Computed values

- RbAu5 (space group P6/mmm), (0001) surface plane, terminated by 3 Au over RbAu2: r2SCAN work function 4.87 eV
- ScMgB4 (space group P6/mmm), (10-12) surface: r2SCAN work function 3.67 eV
- TmAuIn (space group P-62m), (10-10) surface, ending in TmAuIn over In: r2SCAN work function 4.08 eV
- BaAl2Ge2 (space group I4/mmm), (100) surface, 8.5 Å film: LDA work function 4.16 eV
- TaRuRhZn (space group F-43m), (111) surface plane, terminated by Zn over Rh: r2SCAN work function 4.69 eV
- cohenite (iron carbide), (201) surface plane: r2SCAN work function 4.37 eV
- YMgTl (space group P-62m), (11-21) surface plane, terminated by a half-occupied layer of MgTl over 2 Tl: r2SCAN work function 4.01 eV
- Sc5BSe4 (space group I4/m), (101) surface plane, terminated by Se over Sc: r2SCAN work function 3.95 eV
- LaAg2Zn (space group R-3m), (11-20) surface plane, 9.1 Å slab: optPBE-vdW work function 3.82 eV
- platinum monoboride (space group I4/mmm), (112) surface plane, terminated by B over 2 Pt: r2SCAN work function 5.40 eV
- LaPdP (space group P63/mmc), (10-10) surface, ending in half a plane of La over PdP: r2SCAN work function 1.76 eV
- NiAs-type chromium antimonide (space group P63/mmc), (10-10) surface plane, terminated by Sb over 2 Cr: r2SCAN work function 4.97 eV
- LuMn2Al4 (space group I4/mmm), (110) surface plane: r2SCAN work function 3.57 eV
- antiperovskite Ca3SnO, (210) surface plane, terminated by CaSn over Ca2O: r2SCAN work function 3.25 eV
- Mg4PdPt2Ag (space group R-3m), (01-12) surface, ending in half a plane of PdAg over 2 Mg: r2SCAN work function 3.84 eV
- Ir6Zn2B (space group Fm-3m), (111) surface plane: r2SCAN work function 5.28 eV
- A15 trimolybdenum silicide, (100) surface plane, terminated by Mo2Si over Mo: r2SCAN work function 4.59 eV
- AuO (space group C2/c), (11-1) surface plane, terminated by O over 3 Au: r2SCAN work function 5.72 eV
- La3Mg2Au3Sn (space group Amm2), (001) surface plane, terminated by 2 Mg over Au: r2SCAN work function 3.41 eV
- iron ditelluride (space group Pnma), (101) surface plane, spin-unpolarized: r2SCAN+rVV10 work function 4.93 eV
- ZrTiCoPd (space group P4mm), (110) surface plane, 6.3 Å slab: HSE06 work function 3.75 eV
- In2Te (space group Cmcm), (001) surface plane, terminated by In2Te over In2Te: r2SCAN+rVV10 work function 4.41 eV
- LiNiSn (space group Pmmn), (102) surface, no spin: r2SCAN work function 3.28 eV
- Zr5Ga (space group Cmmm), (010) surface, ending in 2 Zr over ZrGa: r2SCAN work function 4.01 eV